Simulation summary

Pd2Nb (Immm)
functional: DFT (r2SCAN)
Nb-site Vzz: -3.63 ×10²¹ V/m²
electric field gradient asymmetry η at the niobium nucleus: 0.77
Nb quadrupolar coupling constant CQ (absolute value): 28.1 MHz
highest NQR transition frequency for Nb: 4.44 MHz

AlScSi (Cmcm)
functional: DFT (r2SCAN)
Sc-site Vzz: 0.36 ×10²¹ V/m²
electric field gradient asymmetry η at the scandium nucleus: 0.35
Sc quadrupolar coupling constant CQ (absolute value): 1.92 MHz
highest NQR transition frequency for Sc: 0.406 MHz
Al-site Vzz: -1.36 ×10²¹ V/m²
electric field gradient asymmetry η at the aluminum nucleus: 0.36

PaPdKSe3 (Cmcm)
functional: r2SCAN+rVV10
K-site Vzz: -0.52 ×10²¹ V/m²
electric field gradient asymmetry η at the potassium nucleus: 0.29
K quadrupolar coupling constant CQ (absolute value): 0.762 MHz
highest NQR transition frequency for K: 0.386 MHz

Mn5Co6Si (Immm)
functional: DFT (r2SCAN)
Si-site Vzz: 0.15 ×10²¹ V/m²
electric field gradient asymmetry η at the silicon nucleus: 0.73

YYbS3 (Cmcm)
functional: DFT (r2SCAN)
Y-site Vzz: -6.01 ×10²¹ V/m²
electric field gradient asymmetry η at the yttrium nucleus: 0.95

GaSc3S2 (Immm)
functional: DFT (r2SCAN)
Ga-site Vzz: 7.60 ×10²¹ V/m²
electric field gradient asymmetry η at the gallium nucleus: 0.42
Ga quadrupolar coupling constant CQ (absolute value): 31.4 MHz
highest NQR transition frequency for Ga: 16.2 MHz
S-site Vzz: 0.46 ×10²¹ V/m²
electric field gradient asymmetry η at the sulfur nucleus: 0.80

Ga4Co2Zr3 (C2/m)
functional: DFT (r2SCAN)
Co-site Vzz: 3.09 ×10²¹ V/m²
electric field gradient asymmetry η at the cobalt nucleus: 0.74
Co quadrupolar coupling constant CQ (absolute value): 31.4 MHz
highest NQR transition frequency for Co: 6.34 MHz

Au3LaTe3 (R-3)
functional: r2SCAN+rVV10
La-site Vzz: 2.16 ×10²¹ V/m²
electric field gradient asymmetry η at the lanthanum nucleus: 0.00
La quadrupolar coupling constant CQ (absolute value): 10.7 MHz
highest NQR transition frequency for La: 2.30 MHz
Te-site Vzz: -30.2 ×10²¹ V/m²
electric field gradient asymmetry η at the tellurium nucleus: 0.43

CoAl2S4 (Fd-3m)
functional: DFT (r2SCAN)
Co-site Vzz: 0.128 ×10²¹ V/m²
electric field gradient asymmetry η at the cobalt nucleus: 0.13
Co quadrupolar coupling constant CQ (absolute value): 1.30 MHz
highest NQR transition frequency for Co: 0.279 MHz
Al-site Vzz: -0.152 ×10²¹ V/m²
electric field gradient asymmetry η at the aluminum nucleus: 0.15

Sc12Cu5Sn (Immm)
functional: DFT (r2SCAN)
Sn-site Vzz: 5.94 ×10²¹ V/m²
electric field gradient asymmetry η at the tin nucleus: 0.66

Ru2Sc3Ge3 (Cmcm)
functional: DFT (r2SCAN)
Ru-site Vzz: -5.04 ×10²¹ V/m²
electric field gradient asymmetry η at the ruthenium nucleus: 0.67
Ru quadrupolar coupling constant CQ (absolute value): 56.0 MHz
highest NQR transition frequency for Ru: 15.6 MHz

Zn2LaP2 (P-3m1)
functional: DFT (r2SCAN)
La-site Vzz: -1.54 ×10²¹ V/m²
electric field gradient asymmetry η at the lanthanum nucleus: 0.00
La quadrupolar coupling constant CQ (absolute value): 7.65 MHz
highest NQR transition frequency for La: 1.64 MHz
Zn-site Vzz: 0.26 ×10²¹ V/m²
electric field gradient asymmetry η at the zinc nucleus: 0.00

Bi2Sc5As (Pnma)
functional: DFT (r2SCAN)
Bi-site Vzz: -12.8 ×10²¹ V/m²
electric field gradient asymmetry η at the bismuth nucleus: 0.73
Bi quadrupolar coupling constant CQ (absolute value): 131 MHz
highest NQR transition frequency for Bi: 20.9 MHz
As-site Vzz: 4.04 ×10²¹ V/m²
electric field gradient asymmetry η at the arsenic nucleus: 0.49

SnPdLu (P-62m)
functional: DFT (r2SCAN)
Lu-site Vzz: -7.21 ×10²¹ V/m²
electric field gradient asymmetry η at the lutetium nucleus: 0.63
Lu quadrupolar coupling constant CQ (absolute value): 608 MHz
highest NQR transition frequency for Lu: 125 MHz
Sn-site Vzz: -8.30 ×10²¹ V/m²
electric field gradient asymmetry η at the tin nucleus: 0.65

SnRu2LaP (P4/nmm)
functional: DFT (r2SCAN)
La-site Vzz: 7.35 ×10²¹ V/m²
electric field gradient asymmetry η at the lanthanum nucleus: 0.00
La quadrupolar coupling constant CQ (absolute value): 36.6 MHz
highest NQR transition frequency for La: 7.85 MHz
Sn-site Vzz: -12.3 ×10²¹ V/m²
electric field gradient asymmetry η at the tin nucleus: 0.00

InCrTi2 (P4/mmm)
functional: DFT (r2SCAN)
Ti-site Vzz: 0.83 ×10²¹ V/m²
electric field gradient asymmetry η at the titanium nucleus: 0.00
Ti quadrupolar coupling constant CQ (absolute value): 4.95 MHz
highest NQR transition frequency for Ti: 1.06 MHz
Cr-site Vzz: 4.92 ×10²¹ V/m²
electric field gradient asymmetry η at the chromium nucleus: 0.00

PbZnNiO4 (Imma)
functional: r2SCAN+U
Pb-site Vzz: -17.9 ×10²¹ V/m²
electric field gradient asymmetry η at the lead nucleus: 0.48
Zn-site Vzz: -1.04 ×10²¹ V/m²
electric field gradient asymmetry η at the zinc nucleus: 0.47
Zn quadrupolar coupling constant CQ (absolute value): 3.08 MHz
highest NQR transition frequency for Zn: 0.888 MHz

C14H15FeNO2 (P2_1)
functional: r2SCAN+rVV10
N-site Vzz: -5.84 ×10²¹ V/m²
electric field gradient asymmetry η at the nitrogen nucleus: 0.64
N quadrupolar coupling constant CQ (absolute value): 2.89 MHz
highest NQR transition frequency for N: 2.63 MHz
Fe-site Vzz: 11.3 ×10²¹ V/m²
electric field gradient asymmetry η at the iron nucleus: 0.11

RbC4N5 (P21/c)
functional: DFT (r2SCAN)
Rb-site Vzz: 3.55 ×10²¹ V/m²
electric field gradient asymmetry η at the rubidium nucleus: 0.39
Rb quadrupolar coupling constant CQ (absolute value): 11.4 MHz
highest NQR transition frequency for Rb: 5.86 MHz

K2AgPSe4 (Fddd)
functional: r2SCAN+rVV10
K-site Vzz: -1.64 ×10²¹ V/m²
electric field gradient asymmetry η at the potassium nucleus: 0.36
K quadrupolar coupling constant CQ (absolute value): 2.39 MHz
highest NQR transition frequency for K: 1.22 MHz
Ag-site Vzz: -3.58 ×10²¹ V/m²
electric field gradient asymmetry η at the silver nucleus: 0.35

Al5Ag12Sr2 (R-3m)
functional: DFT (r2SCAN)
Sr-site Vzz: 2.93 ×10²¹ V/m²
electric field gradient asymmetry η at the strontium nucleus: 0.00
Sr quadrupolar coupling constant CQ (absolute value): 21.6 MHz
highest NQR transition frequency for Sr: 3.60 MHz

Zr2PaNa3Se6 (P-1)
functional: DFT (r2SCAN)
Zr-site Vzz: -1.86 ×10²¹ V/m²
electric field gradient asymmetry η at the zirconium nucleus: 0.31
Zr quadrupolar coupling constant CQ (absolute value): 7.91 MHz
highest NQR transition frequency for Zr: 2.33 MHz

chalcopyrite CuGaTe2 (I-42d)
functional: r2SCAN+rVV10
Cu-site Vzz: 0.34 ×10²¹ V/m²
electric field gradient asymmetry η at the copper nucleus: 0.00
Cu quadrupolar coupling constant CQ (absolute value): 1.79 MHz
highest NQR transition frequency for Cu: 0.893 MHz
Ga-site Vzz: 0.00 ×10²¹ V/m²
Te-site Vzz: -26.9 ×10²¹ V/m²

CoRb3O4 (Imm2)
functional: r2SCAN+U
Co-site Vzz: -1.87 ×10²¹ V/m²
electric field gradient asymmetry η at the cobalt nucleus: 0.51
Co quadrupolar coupling constant CQ (absolute value): 19.0 MHz
highest NQR transition frequency for Co: 3.95 MHz

ZnPdY (C2/m)
functional: DFT (r2SCAN)
Y-site Vzz: -0.60 ×10²¹ V/m²
electric field gradient asymmetry η at the yttrium nucleus: 0.94
Pd-site Vzz: 10.8 ×10²¹ V/m²
electric field gradient asymmetry η at the palladium nucleus: 0.18
Pd quadrupolar coupling constant CQ (absolute value): 172 MHz
highest NQR transition frequency for Pd: 51.3 MHz

FeHf2Sc (Cmcm)
functional: DFT (r2SCAN)
Sc-site Vzz: 2.92 ×10²¹ V/m²
electric field gradient asymmetry η at the scandium nucleus: 0.81
Sc quadrupolar coupling constant CQ (absolute value): 15.5 MHz
highest NQR transition frequency for Sc: 3.09 MHz
Hf-site Vzz: -3.42 ×10²¹ V/m²
electric field gradient asymmetry η at the hafnium nucleus: 0.42

Ca4Mg3Cu2 (C2/m)
functional: DFT (r2SCAN)
Cu-site Vzz: 3.16 ×10²¹ V/m²
electric field gradient asymmetry η at the copper nucleus: 0.48
Cu quadrupolar coupling constant CQ (absolute value): 16.8 MHz
highest NQR transition frequency for Cu: 8.71 MHz

HfAuTlTe3 (P2_1/m)
functional: r2SCAN+rVV10
Tl-site Vzz: 7.03 ×10²¹ V/m²
Hf-site Vzz: -10.3 ×10²¹ V/m²
Hf quadrupolar coupling constant CQ (absolute value): 835 MHz
highest NQR transition frequency for Hf: 179 MHz

Cs6OCl4 (R-3c)
functional: r2SCAN+rVV10
Cs-site Vzz: -6.78 ×10²¹ V/m²
electric field gradient asymmetry η at the cesium nucleus: 0.59
Cs quadrupolar coupling constant CQ (absolute value): 0.562 MHz
highest NQR transition frequency for Cs: 0.116 MHz
O-site Vzz: 0.134 ×10²¹ V/m²
electric field gradient asymmetry η at the oxygen nucleus: 0.00

BaVP2O8 (P-1)
functional: r2SCAN+U
Ba-site Vzz: 7.38 ×10²¹ V/m²
electric field gradient asymmetry η at the barium nucleus: 0.30
Ba quadrupolar coupling constant CQ (absolute value): 42.1 MHz
highest NQR transition frequency for Ba: 21.4 MHz
V-site Vzz: 6.68 ×10²¹ V/m²
electric field gradient asymmetry η at the vanadium nucleus: 0.28

Sn6Te3Se2S (C2/m)
functional: r2SCAN+rVV10
Se-site Vzz: -5.04 ×10²¹ V/m²
electric field gradient asymmetry η at the selenium nucleus: 0.01
S-site Vzz: -1.49 ×10²¹ V/m²
electric field gradient asymmetry η at the sulfur nucleus: 0.07
S quadrupolar coupling constant CQ (absolute value): 2.51 MHz
highest NQR transition frequency for S: 1.25 MHz

V15Mn (Cmmm)
functional: DFT (r2SCAN)
Mn-site Vzz: -0.20 ×10²¹ V/m²
electric field gradient asymmetry η at the manganese nucleus: 0.83
Mn quadrupolar coupling constant CQ (absolute value): 1.59 MHz
highest NQR transition frequency for Mn: 0.433 MHz